First-principles data

Ba3GeMn [#129]
functional: r²SCAN
volume of the conventional unit cell (10 atoms): 449.0 Å³

F2STh [#59]
functional: SevenNet-l3i5 (machine-learned potential)
unit cell volume: 131.4 Å³
number of atoms in the cell: 8
volume per atom: 16.42 Å³

Al2SbP [P-4m2]
functional: PBEsol
cell volume V: 97.78 Å³
number of atoms in the cell: 4

Au3MgZr2 [#123]
functional: r2SCAN+rVV10
unit-cell volume (6 atoms): 111.8 Å³

CdMgSe4Zn2 [#121]
functional: r²SCAN
volume of the conventional unit cell: 399.2 Å³
number of formula units Z: 2

CNa4O6Si [#5]
functional: PBE
unit cell volume: 318.0 Å³
number of formula units Z: 2

Cu2SeSiTe2 [#36]
functional: MACE-MPA-0 (machine-learned potential)
unit-cell volume (Z = 4): 597.0 Å³

α-MoSi2 [I4/mmm]
functional: PBE
unit cell volume: 81.68 Å³
number of atoms in the cell: 6

ordered Ga0.25Al0.75N [#12]
functional: PBEsol
cell volume (32 atoms): 323.5 Å³

B4BeCo2Fe2 [#71]
functional: r²SCAN
unit-cell volume: 146.7 Å³
number of formula units Z: 2

Cd3STe2 [#156]
functional: r²SCAN
unit-cell volume (6 atoms): 190.3 Å³

Al2Hf [#227]
functional: r²SCAN
unit cell volume: 410.6 Å³
number of atoms in the cell: 24

Hf2YZr [#25]
functional: WC
volume of the unit cell (4 atoms): 94.33 Å³

ordered Ge0.5Sn0.5O [#129]
functional: LDA
volume of the conventional unit cell: 119.1 Å³
number of atoms in the cell: 8
volume per atom: 14.89 Å³

Hg7MgSe32Zn24 [#8]
functional: HSEsol
unit cell volume (128 atoms): 3025 Å³
volume per atom: 23.63 Å³

Ba3SrN2F2 [R3m]
functional: r²SCAN
unit cell volume (hexagonal axes): 524.6 Å³
number of formula units Z: 3
volume per atom: 21.86 Å³